First-principles data

a-Se<sub>0.64</sub>As<sub>0.36</sub> / r2SCAN+rVV10 (remark: a learned potential made the glass) / vibrational entropy at 300 K 5.10 k_B per atom / vibrational zero-point energy 25.9 meV per atom
a-Se<sub>0.94</sub>Si<sub>0.06</sub> / r2SCAN+rVV10 (remark: a learned potential made the glass) / vibrational entropy at 300 K 5.22 k_B per atom / vibrational zero-point energy 26.7 meV per atom
a-Se<sub>0.62</sub>Si<sub>0.38</sub> / r2SCAN+rVV10 (remark: a learned potential made the glass) / vibrational entropy at 300 K 4.02 k_B per atom / vibrational zero-point energy 41.3 meV per atom
a-Ti<sub>0.54</sub>Nb<sub>0.4</sub>Hf<sub>0.06</sub>O<sub>2.2</sub> / r2SCAN+rVV10 (remark: a learned potential made the glass) / vibrational entropy at 300 K 2.18 k_B per atom / vibrational zero-point energy 73.3 meV per atom
amorphous Fe<sub>0.61</sub>Co<sub>0.19</sub>B<sub>0.15</sub>W<sub>0.05</sub> alloy / r²SCAN (remark: a learned potential made the glass) / vibrational entropy at 300 K 3.25 k_B per atom / vibrational zero-point energy 45.0 meV per atom
a-In<sub>0.6</sub>Sn<sub>0.24</sub>Si<sub>0.16</sub>O<sub>1.7</sub> / r2SCAN+rVV10 (remark: a learned potential made the glass) / vibrational entropy at 300 K 2.44 k_B per atom / vibrational zero-point energy 70.1 meV per atom
amorphous silicon-hydrogen (54 at.% Si and 46 at.% H, mass density 1.951 g cm⁻³) / r2SCAN+rVV10 (remark: a learned potential made the glass) / vibrational entropy at 300 K 1.70 k_B per atom / vibrational zero-point energy 130 meV per atom
a-ZnInO<sub>x</sub> (Zn:In = 70:30) / r2SCAN+rVV10 (remark: a learned potential made the glass) / vibrational entropy at 300 K 2.83 k_B per atom / vibrational zero-point energy 57.6 meV per atom
a-Al<sub>0.75</sub>Sc<sub>0.25</sub>O<sub>x</sub> / r2SCAN+rVV10 (remark: a learned potential made the glass) / vibrational entropy at 300 K 1.70 k_B per atom / vibrational zero-point energy 85.8 meV per atom
amorphous boron-nitrogen-hydrogen (46 at.% B, 46 at.% N and 8 at.% H, mass density 2.975 g cm⁻³) / r2SCAN+rVV10 (remark: a learned potential made the glass; the glass is under strong stress) / vibrational entropy at 300 K 0.597 k_B per atom / vibrational zero-point energy 165 meV per atom
a-Al<sub>0.67</sub>Si<sub>0.17</sub>La<sub>0.16</sub>O<sub>1.59</sub> / r2SCAN+rVV10 (remark: a learned potential made the glass) / vibrational entropy at 300 K 1.85 k_B per atom / vibrational zero-point energy 87.5 meV per atom
a-Se<sub>0.37</sub>S<sub>0.24</sub>Ge<sub>0.2</sub>As<sub>0.19</sub> / r2SCAN+rVV10 (remark: a learned potential made the glass) / vibrational entropy at 300 K 4.44 k_B per atom / vibrational zero-point energy 32.8 meV per atom